{"compound": "WFe2Ni", "space_group": "P4/mmm", "system": "-1.6% equibiaxial strain in (001)", "method": "DFT (PBEsol)", "strain normal to the (001) plane [%]": 1.933}
{"compound": "Ta8AlGaGe2", "space_group": "P422", "system": "+2.4% biaxial strain in the (001) plane", "method": "r2SCAN meta-GGA", "strain normal to the (001) plane [%]": -1.590}
{"compound": "Sc3TiPd4", "space_group": "I4/mmm", "system": "-1% equibiaxial strain in (001)", "method": "r2SCAN meta-GGA", "strain normal to the (001) plane [%]": 1.310}